Calculated properties

compound  symmetry  functional  remark  result
YNi12  I4/mmm  GGA-PBE  -  volume of the unit cell (26 atoms) 316.9 Å³
Co₅Cr  C2/m  r2SCAN meta-GGA  doubtful  volume of the unit cell 131.0 Å³; number of formula units Z 2